When Ce$_4$Ge$_3$Mn$_4$Si [I4mm, No. 107] (at 20 gigapascals) is calculated with DFT (PBEsol), the volume is 15.9 Å³ per atom.
We ran r2SCAN+SOC on Hf substituting for Ta (site 1 of 3) in Ta3Nb2C2N3 [P3m1] (1 in 12) and found that its density of states within about 0.4 eV of the Fermi level is 0.447 states/eV per atom.
When GeO$_3$Pb [R$\bar{3}$, No. 148] (temperature: 900, bands: hse06, doping: 21) is calculated with r2SCAN's bands fitted to HSE06's (with spin-orbit coupling), the band gap of the bands used, in HSE06 with spin-orbit coupling, negative for an overlap is 3.67 eV.
When RbTaSI3Cl [P1] is calculated with r2SCAN meta-GGA, the formation energy is -1.27 eV per atom.
We ran vdW-DF3-opt1 on CuScZr$_4$ [P4/mmm, No. 123] (remark: doubtful: it includes the strain energy of another functional's geometry) and found that its formation energy is -0.05 eV per atom.
When Ba$_2$FeO$_5$Sc [P2$_1$/m, No. 11] is calculated with r2SCAN+U, the highest phonon frequency is 744 cm-1, the highest longitudinal phonon frequency at gamma is 735 cm-1, the mean phonon frequency is 285 cm-1, the Debye temperature of the mean phonon frequency is 546 K, the widest phonon gap is 75 cm-1 and the zero point energy is 52.9 meV/atom.
When the (02$\bar{2}$1) facet of O$_2$ScY [R$\bar{3}$m, No. 166] is calculated with r2SCAN+rVV10, the surface energy is 1.25 J/m².
We ran r2SCAN+rVV10 shifted to the HSE06 gap on BeCs$_2$S$_4$Si [Fddd, No. 70] and found that its refractive index at 589 nm (along a) is 2.04, its refractive index at 589 nm (along b) is 1.96 and its refractive index at 589 nm (along c) is 1.95.
When Al$_5$P$_3$Se$_3$ [Pmm2, No. 25] is calculated with r2SCAN meta-GGA, the electron Frohlich coupling is 0.499, the electron polaron binding is 22 meV, the electron polaron mass is 0.42 m_e, the hole Frohlich coupling is 0.935, the hole polaron binding is 44 meV and the hole polaron mass is 1.3 m_e.
We ran r2SCAN+rVV10 on BiInS$_3$ [P2$_1$/m, No. 11] and found that its mean on site force constant (Bi) is 108 N/m, its mean on site force constant (In) is 116 N/m and its mean on site force constant (S) is 95 N/m.
We ran Boltzmann equation in r2SCAN+rVV10 on K$_2$O$_7$V$_2$Zn [P$\bar{4}$2$_1$m, No. 113] (temperature: 300) and found that its mean lattice thermal conductivity in r2SCAN with dispersion forces at 300 K is 1.04 W/(m K), its lattice thermal conductivity in its worst direction at 300 K by the Boltzmann equation in r2SCAN is 0.67 W/(m K), its ratio of the best direction's lattice thermal conductivity to the worst's at 300 K by the Boltzmann equation in r2SCAN is 1.81, its mean width of the phonons, as a share of their frequency, at 300 K by the Boltzmann equation in r2SCAN is 5.87 % and its share of the lattice thermal conductivity that is tunnelling between modes at 300 K by the Boltzmann equation in r2SCAN is 37.81 %.
When Cu$_3$GaSc$_2$ [Fmmm, No. 69] is calculated with r2SCAN meta-GGA, the interband ε2 (3 eV) is 8.8 and the interband ε2 (5 eV) is 8.8.
When cubic Si(110) with a rhombohedral CrBr$_3$(0001) overlayer is calculated with r2SCAN+rVV10 with HSE06 band edges, the valence offset (film less substrate) is -1.89 eV and the conduction offset (film less substrate) is 0.00 eV.
When K$_2$(HCO$_3$)F·H$_2$O [P2$_1$/m, No. 11] is calculated with r2SCAN meta-GGA, the highest mode slope is -0.4 cm-1/GPa, the highest mode Gruneisen parameter is 0.00, the least Gruneisen parameter of modes from 50 cm-1 is -0.9 and the bulk modulus is 27 GPa.
We ran r2SCAN+U on CuF$_6$HgRb$_2$ [I4/mmm, No. 139] and found that its volume is 16.3 Å³ per atom.
When rhombohedral S [R$\bar{3}$, No. 148] is calculated with HSE06+D3, the calculated least direct gap is 3.10 eV.
We ran r2SCAN+rVV10 on BaCuScTe$_3$ [Cmcm, No. 63] and found that its electron density of states mass is 0.68 m_e, its effective density of conduction states at 300 K is 1.4e+19 per cm³, its distance to the next conduction band is 0.25 eV, its hole mass is 0.37 m_e, its hole density of states mass is 0.43 m_e and its effective density of valence states at 300 K is 7e+18 per cm³.
When BaBiMg$_2$Sb [P3m1, No. 156] is calculated with r2SCAN+rVV10, the electron mass (in the ab plane) is 0.25 m_e and the electron mass (along c) is 1.8 m_e.
We ran r2SCAN meta-GGA on AgCa$_2$Pd$_4$Sn$_3$ [P$\bar{4}$m2, No. 115] and found that its nearest neighbours (Pd–Sn) is 2.58 Å, its nearest neighbours (Pd–Ag) is 2.72 Å and its nearest neighbours (Ca–Pd) is 3.31 Å.
We ran DFT-LDA on SnMoSe4 [Cm] (at 8 GPa) and found that its density of states within about 0.2 eV of the Fermi level is 0.332 states/eV per atom.
When ZrRu2Si2 [I4/mmm] is calculated with DFT (PBEsol), the volume is 15.3 Å³ per atom.
We ran r2SCAN meta-GGA on Au$_3$Mg$_4$Zn [P4/mmm, No. 123] and found that its states at the Fermi level is 0.29 per eV per atom.
We ran r2SCAN+rVV10 shifted to the HSE06 gap on RbS$_4$SbSr [P2$_1$/m, No. 11] and found that its refractive index at long wavelengths is 2.09, its electronic permittivity is 4.35, its refractive index at 589 nm is 2.18, its birefringence at long wavelengths is 0.054, its birefringence at 589 nm is 0.067 and its Abbe number is 15.
We ran HSE06 hybrid DFT on a Ni substitutional on In in glassy In$_2$O$_3$ (remark: this method failed its lab check; a learned potential made the glass) and found that its standard deviation over sites of the transition level above valence band (0/-1) is 0.27 eV.
When Kr [Fm-3m] is calculated with rev-vdW-DF2, the onset of strong absorption (10 per μm) is 7.661 eV, the reflectance at 589 nm is 3.909 %, the refractive index at 589 nm is 1.493, the extinction coefficient at 589 nm is 0.000, the refractive index at 193 nm is 1.667 and the extinction coefficient at 193 nm is 0.000. Experiment gives Kr (solid, Fm-3m) a refractive index of 1.346 (at 546.1 nm, solid at the triple point).
We ran r2SCAN meta-GGA on Ca2Au4Zn5 [Fmmm] and found that its shear modulus is 29.1 GPa, its Young's modulus is 78.2 GPa, its Poisson ratio is 0.35, its density is 9.34 g/cm³, its hydrostatic bulk modulus is 82.2 GPa and its universal anisotropy index is 0.20.
When Tm2Co2Al [Immm] is calculated with r2SCAN meta-GGA, the volume is 17.8 Å³ per atom.
We ran r2SCAN meta-GGA on AlO$_6$OsSr$_2$ [Fm$\bar{3}$m, No. 225] and found that its mean spins with what they induce (Os) is 2.81 μB.
When CsGeRbSe$_3$ [C2/m, No. 12] is calculated with r2SCAN+rVV10, the formation energy is -1.05 eV per atom.
We ran r2SCAN with HSE06 band edges on S on F's site in SrZrF6 [Cmme] (site 8m at 0 0.08 0.15) (remark: further charges may be stable) and found that its zero phonon line (electron capture at charge 0) is 4.42 eV, its relaxation energy (electron capture at charge 0) is 1.83 eV, its mean phonon energy (electron capture at charge 0) is 42 meV, its lower bound on the Huang Rhys factor (electron capture at charge 0) is 43.9 and its emission peak if radiative (electron capture at charge 0) is 2.59 eV.
We ran r2SCAN+rVV10 on HfK$_5$NO$_3$ [Pbca, No. 61] and found that its net magnetic moment is 0.00 μB per atom.
When a neutral vacant Zn site in kesterite-type Ag$_2$GeS$_4$Zn (Zn-rich conditions) is calculated with r2SCAN meta-GGA, the unrelaxed formation energy is 3.85 eV.